First-principles data

According to r²SCAN+rVV10, Lu2SrTe4 (C2/m, #12) has a total magnetic moment of 0.00 μB/formula unit.

According to r2SCAN, Ni12AlSi3 (P4/mmm) has a total magnetic moment of 1.59 μB/formula unit.